Cu4Ni5Co (space group No. 123) by GGA-PBEsol (remark: doubtful: the average over energy may be far from the value at the Fermi level itself, and can even change the other way) => density of states within about 0.2 eV of the Fermi level 1.093 states/eV per atom
orthorhombic bismuth titanate (space group No. 41) by r2SCAN shifted to the HSE06 gap + SOC => refractive index at 589 nm (along a) 2.58, refractive index at 589 nm (along b) 2.50, refractive index at 589 nm (along c) 2.50; vs observed: Bi4Ti3O12 (phase not stated): refractive index = 2.59 (single crystal), refractive index = 2.6725 (at 589 nm)
Ca3Au4Zn4 (space group Immm) by r²SCAN => interband ε2 (0.5 eV) 128, interband ε2 (0.75 eV) 61, interband ε2 (1 eV) 27, interband ε2 (1.25 eV) 17, interband ε2 (1.5 eV) 18, interband ε2 (2 eV) 9.1
MgSeO4 (magnesium selenate) (space group No. 63), temp. 300 K by r²SCAN => median free path (heat carriers) 23 nm, median speed (heat carriers) 3.1 km/s, median lifetime (heat carriers) 7.7 ps
Ca10Si3O24S3F2 (space group No. 174) by r²SCAN => calculated band gap 5.3 eV
ZnSm2BaO5 (space group No. 62), temp. 300 K by r²SCAN => lattice thermal conductivity within one 100 nm grain (a) 1.7 W/(m K), lattice thermal conductivity within one 100 nm grain (b) 2.5 W/(m K), lattice thermal conductivity within one 100 nm grain (c) 1.7 W/(m K)
NiPd3O8 (space group P4332) by HSE => calculated band gap 3.1 eV
CdCu2GeTe2S2 (space group No. 5) by r²SCAN => elastic constant (C46) 0.4 GPa
S (space group P-1), at 1 GPa by HSE06+D3(BJ) => calculated smallest direct gap 3.228 eV
Li2CaGeSe4 (space group I-42m) by PET-OMat-S (machine-learned potential) => bulk modulus 35 GPa
AlHg2AgTe4 (space group No. 121) by r2SCAN+rVV10 => mean electron mass 0.07 m_e
ZnLaAsO (space group No. 166), temp. 600 K by r²SCAN => frequency below which heat is carried (50%) 48 cm-1, frequency below which heat is carried (90%) 106 cm-1